First-principles data

We ran r²SCAN with HSE06 band edges on La on Sr's site in SrLaInO4 in Pca21 (in the growth that favours it most) and found that its formation energy in the +1 charge state with the Fermi level at the valence band maximum is -2.62 eV and its formation energy in the -1 charge state with the Fermi level at the valence band maximum is 5.62 eV.
We ran r²SCAN shifted to the HSE06 gap on monoclinic strontium hafnium sulfide SrHfS$_3$ in P2$_1$/m, monoclinic and found that its principal refractive index at 589 nm (axis close to the bc-plane normal) is 2.50, its principal refractive index at 589 nm (axis inclined 5° to c) is 2.72 and its index of refraction along b at a wavelength of 589 nm is 2.76.
When the (110) surface plane of monoclinic Cu$_3$O$_2$(AsF$_6$) in C2/m, monoclinic (terminated by half a plane of F, with O, 2 Cu, O, F and F beneath and, on the other side, terminated by half a plane of F, with 2 F beneath) is calculated with r²SCAN+rVV10, the average surface energy is 0.53 J m⁻² and the azimuthally averaged mean surface stress (tensile > 0) is 0.0 N/m.
We ran r²SCAN + SOC on monoclinic rubidium mercury palladium bromide Rb$_2$Hg$_2$PdBr$_8$ in C2/m, monoclinic (remark: The undoped crystal's own electrons and holes change the coefficient by 10 μV/K or more up to 10¹⁸ per cm³ at 900 K, and the second set's often at heavier doping and lower temperature too. Those values hang on the gap, and on giving electrons and holes the same relaxation time. r2SCAN usually makes a gap too narrow; The holes are so heavy that they may hop rather than move in bands, which the calculation assumes) and found that its σ/τ (undoped, 900 K) is 0.00084 ×10¹⁸ per Ω m s.
When rhombohedral potassium lanthanum sulfide KLaS$_2$ in R-3m, rhombohedral (at a temperature of 300 K) is calculated with r²SCAN+rVV10, the median velocity of phonons carrying heat along the best-conducting direction is 1.8 km s⁻¹ and the median relaxation time of heat-carrying phonons along the highest-κ direction is 8.9 ps.
When the cobalt interstitial ($\mathrm{Co_{i}}$) in baddeleyite (ZrO$_2$) (in the growth limit that most favours this defect) is calculated with r²SCAN with HSE06 band edges, the formation energy in the +4 charge state with the Fermi level at the valence band maximum is -5.34 eV, the formation energy in the +3 charge state with the Fermi level at the valence band maximum is -5.04 eV, the formation energy in the +2 charge state with the Fermi level at the valence band maximum is -3.67 eV, the formation energy in the +1 charge state with the Fermi level at the valence band maximum is -0.61 eV, the formation energy in the 0 charge state with the Fermi level at the valence band maximum is 3.39 eV and the formation energy in the -1 charge state with the Fermi level at the valence band maximum is 7.80 eV.
When tetragonal titanium platinum antimonide Ti$_5$PtSb$_2$ in I4/mcm, tetragonal is calculated with r²SCAN, the magnetization M is 0.2 μB per atom.
We ran r²SCAN on ScMg2Zn6 in P6/mmm and found that its density of states at the Fermi energy is 0.48 per eV per atom.
When orthorhombic La-Bi compound La$_3$Bi$_7$(100) in Cmmm, orthorhombic (thickness t = 9.7 Å) is calculated with r²SCAN+SOC, the near-Fermi-level density of states (DOS, window half-width ≈ 0.2 eV) is 0.536 states/eV per atom.
When C5H9FN2O3 in P212121 is calculated with r²SCAN+rVV10, the hole mass along the a-axis is 4.7 m0 and the hole effective mass along b is 7.1 m0.
When cubic titanium tin carbide Ti$_3$SnC in Pm-3m, cubic is calculated with SG4, the mean atomic volume is 15 Å³/atom.
When orthorhombic magnesium palladium oxide MgPd$_3$O$_6$ in Cmmm, orthorhombic (at a temperature of 300 K) is calculated with r²SCAN, the 50% thermal conductivity accumulation frequency at 100 nm grain size is 122 cm^-1 and the 90% thermal conductivity accumulation frequency at 100 nm grain size is 330 cm^-1.